Simulation summary

formula, space group, case, functional, static ε_r, experiment
potassium copper chloride (KCuCl2), #122, -, DFT (r2SCAN), 9.0, -
BaMg2S3SeSr, #25, -, DFT (r2SCAN), 16.9, -
SrCu2SiS3Se, P1, +0.8% biaxial strain in the (001) plane, DFT (r2SCAN), 10.5, -
rhombohedral B4C, -, -, DFT (r2SCAN), 8.7, static permittivity = 10 (rhombohedral)